Calculated properties

- rhombohedral Zn2FeV3O8 [R-3m]: r2SCAN+U E_above_hull 1 meV atom⁻¹, density ρ 5.20 g/cc
- trigonal Cs3SrNi2F9 [P-3m1]: r2SCAN+U E_above_hull 32 meV atom⁻¹, density ρ 5.19 g/cc
- rhombohedral Rb3La3PuO8 [R-3m]: r2SCAN E_above_hull 24 meV atom⁻¹, E_coh 5.62 eV atom⁻¹, density ρ 5.62 g/cc, ΔEf with SOC -2.959 eV atom⁻¹
- orthorhombic Ba5AlMo2O11 [Pnma]: r2SCAN+U E_above_hull 13 meV atom⁻¹, density ρ 5.82 g/cc